V5Cr3 in R32 by vdW-DF3-opt2 -> unit cell volume (hexagonal axes, 24 atoms) 302.5 Å³
AlNaSe₂S in Cm by DFT-LDA -> volume of the unit cell 224.3 Å³, number of formula units Z 2
Cr₂GeC MAX phase by revPBE -> unit cell volume 91.92 Å³, number of atoms in the cell 8
CaNi3Sb2 in C2/m by r2SCAN meta-GGA -> unit cell volume 637.2 Å³, number of formula units Z 6
NaNbO3 in Pm-3m by GGA-PBEsol -> volume of the conventional unit cell (Z = 1) 61.27 Å³
Bi3Sc9N8 in P-3m1 by r2SCAN meta-GGA -> conventional cell volume (20 atoms) 298.6 Å³
KCs₂AsI₆ in Fm3̄m by GGA-PBEsol -> cell volume V 1819 Å³, number of atoms in the cell 40
BePtHf in Pnma by r2SCAN meta-GGA -> volume of the conventional unit cell 177.0 Å³, number of atoms in the cell 12
ZrW₃Se₈ in Pmm2 by PBE+D3(BJ) -> cell volume V 249.3 Å³, number of atoms in the cell 12
Ba₃Na₂O₄ in R3̄m by r2SCAN+rVV10 -> volume of the unit cell (hexagonal axes) 501.4 Å³, number of formula units Z 3
Zr₃SrBaO₈ in Cm by r2SCAN+rVV10 -> unit-cell volume 411.9 Å³, number of atoms in the cell 26
Au₂Li₂P₂S₆ in C2/m by optB86b-vdW -> cell volume (Z = 2) 498.0 Å³